Simulation summary

When Ge14Se36Te50 glass is calculated with r2SCAN+rVV10 (remark: a learned potential made the glass; the alloy has partly unmixed), the mean Z*_Ge is 2.55 e, the mean Z*_Se is -1.30 e and the mean Z*_Te is 0.23 e.
When orthorhombic ZrTaB4 (Immm, orthorhombic) is calculated with the Boltzmann equation for a metal (r2SCAN, scaled by Ziman's formula, with PBEsol's spin-orbit correction), the ρph(77 K) from Ziman's formula (r2SCAN, with any SOC correction) is 0.72 μΩ·cm.
We ran r2SCAN on Nb2CoPt5 (Amm2) and found that its principal component of the electric field gradient at the cobalt site is -1.93 ×10²¹ V/m², its EFG asymmetry parameter η at the Co site is 0.08, its absolute value of eQV_zz/h at the cobalt nucleus is 19.6 MHz and its highest zero-field quadrupole resonance frequency of the Co nuclei is 4.20 MHz.
When NaVTeO5 (P21/c) is calculated with r2SCAN, the number of 2p electrons per oxygen atom in filled states is 4.9 and the centre of gravity of the occupied O 2p states with respect to the top of the valence band is -2.45 eV.
We ran PBEsol+DMFT on triclinic Co3Pt6NiPd2 (P-1, triclinic) and found that its largest long-lived d-shell local moment in the paramagnetic state is 1.789 Bohr magnetons and its maximum equal-time d-shell moment is 1.954 Bohr magnetons.
When CeMgAg (P-62m) is calculated with r2SCAN, the bulk modulus is 50 GPa.
When NASICON-type RbTi2(PO4)3 is calculated with r2SCAN, the static k value is 14.7.
When monoclinic TiNbSi4 (C2/m, monoclinic) is calculated with MGGAC, the theoretical electronic band gap is 0.00 eV.